formula & space group & functional & result \\
\hline
CdHg$_{3}$S$_{4}$ & P-43m & Stillinger-Weber (force field) & conventional cell volume 200.5 Å³; number of atoms in the cell 8 \\
MgAgP & P4/nmm & r²SCAN & conventional cell volume (6 atoms) 105.9 Å³; volume per atom 17.66 Å³ \\
Hf3ScN & Cmcm & PET-OMAD-S (machine-learned potential) & unit cell volume 357.3 Å³; number of formula units Z 4 \\
NaLaPb$_{2}$O$_{6}$ & Amm2 & PBEsol & conventional cell volume 301.7 Å³; number of atoms in the cell 20 \\
Hg$_{2}$SiSe$_{4}$ & I-42m & SG4 & volume of the conventional unit cell 381.0 Å³; number of formula units Z 2; volume per atom 27.21 Å³ \\
chromium diboride (CrB$_{2}$) & R-3m & HSE06 & cell volume V (hexagonal axes) 136.4 Å³; number of formula units Z 6; volume per atom 7.579 Å³ \\
NaInSe2 & I-42d & r²SCAN & conventional cell volume (Z = 4) 486.2 Å³ \\
Ba$_{2}$IrB & P2$_{1}$/c & PBE & unit cell volume 487.8 Å³; number of atoms in the cell 16 \\
BaIr$_{4}$Ge$_{6}$ & I-42m & SevenNet-0 (machine-learned potential) & volume of the conventional unit cell (22 atoms) 423.0 Å³; volume per atom 19.23 Å³ \\
TaSiAs & P4/nmm & PET-OMAD-S (machine-learned potential) & unit-cell volume 95.05 Å³; number of formula units Z 2; volume per atom 15.84 Å³ \\
Rh3In2Sn2 & R-3m & r²SCAN & volume of the unit cell (hexagonal axes, 21 atoms) 386.8 Å³ \\
Ac2SeSBr2 & P-4m2 & r²SCAN & conventional cell volume 200.0 Å³; number of formula units Z 1; volume per atom 33.34 Å³ \\
Ca$_{4}$PtAu & P4/mmm & PBEsol & unit cell volume (Z = 1) 171.6 Å³; volume per atom 28.60 Å³ \\
C$_{26}$H$_{12}$Cl$_{4}$GaS$_{14}$ & P2$_{1}$/m & r2SCAN+D3(BJ) & conventional cell volume 1742 Å³; number of atoms in the cell 114 \\
HfPdBi & P-62m & LAK & volume of the unit cell (9 atoms) 198.5 Å³; volume per atom 22.06 Å³ \\
AgCuCl$_{2}$ & P4/mmm & SevenNet-l3i5 (machine-learned potential) & cell volume 79.39 Å³; number of formula units Z 1 \\